DFT results

| compound | space group | method | Cv (T = 50 K) [J/(mol K)] | Cv (T = 100 K) [J/(mol K)] | Cv (T = 200 K) [J/(mol K)] | Cv (T = 298 K) [J/(mol K)] | Cv (T = 600 K) [J/(mol K)] | Cv (T = 1000 K) [J/(mol K)] |
|---|---|---|---|---|---|---|---|---|
| ZnHgMg<sub>2</sub>Se<sub>4</sub> | I-42m | r²SCAN+rVV10 | 72.0 | 128.8 | 174.4 | 187.2 | 196.0 | 198.4 |